Simulation summary

compound & symmetry & system & functional & remark & result & expt. \\
\hline
AgZn$_{5}$C$_{3}$ (silver zinc carbide) & P$\bar{1}$ & - & r2SCAN & - & density 6.46 g/cc; formation energy with respect to competing phases 32 meV/atom; atomization energy per atom 3.66 eV atom⁻¹; DOS at E$_{F}$ 0.13 per eV per atom & - \\
HfSnS$_{3}$Se & Cm & - & r²SCAN+D3(BJ) & - & density 5.519 g/cc; ⟨d$_{NN}$⟩ 2.557 Å; lattice constant a 13.63 Å; cell length b 3.667 Å; cell parameter along the c axis 6.410 Å; conventional unit cell angle β 117.5 ° & - \\
SnNbTe6 & C2/m & - & r²SCAN+rVV10 & - & density 6.67 g/cc; formation energy with respect to competing phases 56 meV/atom; atomization energy per atom 3.42 eV atom⁻¹; DOS at E$_{F}$ 0.53 per eV per atom & - \\
Sr$_{2}$YPSe$_{6}$ & P$\bar{1}$ & - & r2SCAN & - & density 4.30 g/cc; formation energy with respect to competing phases 61 meV/atom; atomization energy per atom 4.17 eV atom⁻¹ & - \\
Sc$_{3}$SeS$_{3}$ & I4$_{1}$32 & - & r2SCAN & - & density 3.48 g/cc; formation energy with respect to competing phases 48 meV/atom; atomization energy per atom 5.45 eV atom⁻¹; DOS at E$_{F}$ 0.38 per eV per atom & - \\
KNd(CO$_{3}$)$_{2}$ & Pc & - & r²SCAN+rVV10 & - & density 3.82 g/cc; formation energy with respect to competing phases -36 meV/atom & - \\
Pb$_{2}$S$_{3}$ (lead sulfide) & R$\bar{3}$m & - & vdW-DF-cx & - & density 7.08 g/cc; formation energy with respect to competing phases 217 meV/atom; DOS at E$_{F}$ 0.49 per eV per atom & - \\
CaBi$_{2}$MgCdI$_{2}$Br$_{10}$ & C2 & - & r2SCAN & - & density 4.55 g/cc; formation energy with respect to competing phases 16 meV/atom; atomization energy per atom 2.72 eV atom⁻¹ & - \\
Pd$_{3}$Pt$_{5}$In$_{4}$ intermetallic & P$\bar{1}$ & - & r2SCAN & - & density 14.61 g/cc; ⟨d$_{NN}$⟩ 2.769 Å; lattice constant a 4.849 Å; cell length b 6.598 Å; cell parameter along the c axis 7.022 Å; average distance between Pd and its 12 nearest neighbours 2.858 Å & - \\
melt-quenched amorphous Fe–Co–W–B (61 at.% Fe, 19 at.% Co, 5 at.% W and 15 at.% B) & - & - & r2SCAN & a learned potential made the glass & density 8.47 g/cc & - \\
TlAs$_{3}$O$_{8}$ & P$\bar{3}$ & - & r2SCAN & - & density 5.26 g/cc; formation energy with respect to competing phases 13 meV/atom; atomization energy per atom 4.01 eV atom⁻¹ & - \\
Co$_{2}$Se (cobalt selenide) & Cmcm & - & r²SCAN+rVV10 & - & density 6.97 g/cc & - \\
KSe (potassium selenide) & P6$_{3}$/mmc & - & r2SCAN & - & density 2.875 g/cc; ⟨d$_{NN}$⟩ 2.894 Å; lattice constant a 5.259 Å; cell parameter along the c axis 11.39 Å; ⟨d$_{NN}$⟩ for Se 2.428 Å & - \\
Sr$_{2}$Nb$_{2}$O$_{7}$ (strontium niobium oxide) & C2/m & - & r2SCAN & - & density 3.991 g/cc; ⟨d$_{NN}$⟩ 1.964 Å; lattice constant a 6.993 Å; cell length b 10.27 Å; cell parameter along the c axis 5.605 Å; conventional unit cell angle β 102.2 ° & Sr2Nb2O7 (Cmc21): density = 5.1 g/cm³ (X-ray density) \\
CsIrPtSiAs & Imm2 & - & PBEsol & - & density 8.88 g/cc; formation energy with respect to competing phases 131 meV/atom; DOS at E$_{F}$ 0.27 per eV per atom & - \\
glassy Sb–S (57 at.% Sb and 43 at.% S) & - & - & r²SCAN+rVV10 & a learned potential made the glass & density 4.779 g/cc; Young's modulus 24.163 GPa; CN_avg 2.650; average bond length 2.640 Å; energy of formation ΔE$_{f}$ -0.093 eV atom⁻¹ & - \\
glassy TaLaO$_{x}$ (Ta:La = 77:23) & - & - & r²SCAN+rVV10 & a learned potential made the glass & density 7.41 g/cc & - \\
Al$_{2}$SiSe & I$\bar{4}$2d & - & HSE06 & - & density 2.862 g/cc; ⟨d$_{NN}$⟩ 2.445 Å; lattice constant a 5.696 Å; cell parameter along the c axis 11.52 Å; average distance between Se and its 4 nearest neighbours 2.543 Å & - \\
Li$_{3}$Cu(C$_{6}$H$_{4}$O$_{3}$N)$_{4}$·4H$_{2}$O & P1 & - & r²SCAN+D4 & - & density 1.74 g/cc; formation energy with respect to competing phases 273 meV/atom & - \\
SnCd$_{2}$STe$_{2}$ & P$\bar{3}$m1 & - & r2SCAN & - & density 6.550 g/cc; ⟨d$_{NN}$⟩ 2.946 Å; lattice constant a 4.223 Å; cell parameter along the c axis 10.36 Å; average distance from the Cd site to its 6 nearest neighbors 2.933 Å & - \\
alpha-Li$_{3}$BN$_{2}$ & - & - & r2SCAN & - & density 1.78 g/cc; formation energy with respect to competing phases -200 meV/atom; atomization energy per atom 4.37 eV atom⁻¹ & Li3BN2 (α, tetragonal, P42212): density = 1.747 g/cm³ (calculated from X-ray cell) \\
tetragonal TlSe & I4/mcm & - & r²SCAN+rVV10 & - & density 8.32 g/cc; formation energy with respect to competing phases -26 meV/atom; atomization energy per atom 2.90 eV atom⁻¹ & density = 8.15 g/cm³ (tetragonal) \\
Ti4Nb4C4N4H & Imm2 & no spin & r2SCAN & - & density 6.53 g/cc; atomization energy per atom 6.68 eV atom⁻¹; DOS at E$_{F}$ 0.371 per eV per atom & - \\
TiMoMn$_{4}$ intermetallic & F$\bar{4}$3m & biaxially strained by -1.6% in the (001) plane & r2SCAN & - & density 8.280 g/cc; ⟨d$_{NN}$⟩ 2.428 Å; shortest Mo nearest-neighbour distance 2.730 Å; first-shell Mo bond distance (max.) 2.873 Å; strain perpendicular to the (001) plane 2.401 % & - \\
ScZr$_{5}$N$_{6}$ (scandium zirconium nitride) & C2/m & - & r2SCAN & - & density 6.79 g/cc; formation energy with respect to competing phases 7 meV/atom; atomization energy per atom 7.10 eV atom⁻¹; DOS at E$_{F}$ 0.28 per eV per atom & - \\
WOTe$_{7}$Cl$_{5}$ & Pcca & - & r²SCAN+rVV10 & - & density 5.11 g/cc; formation energy with respect to competing phases 8 meV/atom; atomization energy per atom 3.21 eV atom⁻¹ & - \\
SrIr$_{2}$GaSi (strontium iridium gallium silicide) & I4mm & - & r2SCAN & - & density 10.23 g/cc; formation energy with respect to competing phases 5 meV/atom; atomization energy per atom 5.54 eV atom⁻¹; DOS at E$_{F}$ 0.38 per eV per atom & - \\
Cu$_{3}$Hg$_{2}$Be$_{2}$Ga$_{3}$Te$_{10}$ & C2 & - & r²SCAN+rVV10 & - & density 6.37 g/cc; formation energy with respect to competing phases 18 meV/atom; atomization energy per atom 3.07 eV atom⁻¹ & - \\
CaW$_{2}$O$_{2}$(PO$_{4}$)$_{2}$ & Fddd & - & r²SCAN+U & - & density 5.81 g/cc & - \\
amorphous Ge61Ti39 oxide & - & - & r²SCAN+rVV10 & a learned potential made the glass & density 3.74 g/cc & - \\
MgAgInSeS2 & Cm & - & r2SCAN & - & density 4.309 g/cc; ⟨d$_{NN}$⟩ 2.470 Å; lattice constant a 13.68 Å; cell length b 4.125 Å; cell parameter along the c axis 5.892 Å; conventional unit cell angle β 115.3 ° & - \\
AlSc$_{4}$InN$_{6}$ (aluminum scandium indium nitride) & P3m1 & - & r2SCAN & - & density 5.070 g/cc; ⟨d$_{NN}$⟩ 2.211 Å; lattice constant a 3.154 Å; cell parameter along the c axis 15.42 Å; average distance from the Al site to its 6 nearest neighbors 2.134 Å & - \\